Computed values

Th5Si3 (P63/mcm)
functional: r²SCAN
magnetic moment per formula unit: 0.00 μB

AgPtPS₂ (Cmc2₁, no. 36)
functional: HSE
magnetic moment per formula unit: 0.00 μB

LiSi₂B (P4₂/mnm, no. 136)
functional: r²SCAN
magnetic moment per formula unit: 0.00 μB

Mg₃GeO₅ (Pmma, no. 51)
functional: r²SCAN
magnetic moment per formula unit: 0.00 μB

KCaPS₄ (P2₁/m, no. 11)
functional: GGA-PBE
magnetic moment per formula unit: 0.00 μB

GdScS₃ (Pnma, no. 62)
functional: PBE+U
remark: other calculations of this phase find no net moment
magnetic moment per formula unit: 7.0 μB

SrAl₄ (I4/mmm, no. 139)
functional: r²SCAN
magnetic moment per formula unit: 0.00 μB

rutile chromium(IV) oxide
functional: r²SCAN+U
magnetic moment per formula unit: 2.00 μB

TiMoC2 (P-6m2)
functional: r²SCAN
magnetic moment per formula unit: 0.00 μB

GaHfSbO6 (P312)
functional: r²SCAN+rVV10
magnetic moment per formula unit: 0.00 μB

YZrNS₂ (Fddd, no. 70)
functional: r²SCAN
magnetic moment per formula unit: 0.00 μB

Cd3S2Cl2 (I213)
functional: r²SCAN+rVV10
magnetic moment per formula unit: 0.00 μB

CdMn₄Se₅ (Cmcm, no. 63)
functional: r²SCAN+rVV10
magnetic moment per formula unit: 0.00 μB

Lu2Ir2O7 (Fd-3m)
functional: r²SCAN
magnetic moment per formula unit: 2.00 μB

orthorhombic lead tetroxide
functional: r²SCAN+rVV10
magnetic moment per formula unit: 0.00 μB

Pd₃AuH₂ (Cmmm, no. 65)
functional: r²SCAN+rVV10
magnetic moment per formula unit: 0.00 μB

BiAl₂O₅ (P2₁/m, no. 11)
functional: r²SCAN+rVV10
magnetic moment per formula unit: 0.00 μB

Ba5GeN2 (Pbam)
functional: r²SCAN
magnetic moment per formula unit: 0.00 μB

Ag₂MgSnS₄ (P4̄2m, no. 111)
functional: r²SCAN+rVV10
magnetic moment per formula unit: 0.00 μB

GdSc₄N₅ (C2/m, no. 12)
functional: r²SCAN
magnetic moment per formula unit: 7.0 μB

MoGaAl (I41/amd)
functional: HSE
magnetic moment per formula unit: 0.00 μB

Ta₅Co (P2/m, no. 10)
functional: r²SCAN
remark: another spin order may be lower
magnetic moment per formula unit: 0.89 μB

RbZn₄As₃ (P4/mmm, no. 123)
functional: r²SCAN+rVV10
magnetic moment per formula unit: 0.00 μB

Li₃Bi₂O₂F₅ (Cmc2₁, no. 36)
functional: r²SCAN
magnetic moment per formula unit: 0.00 μB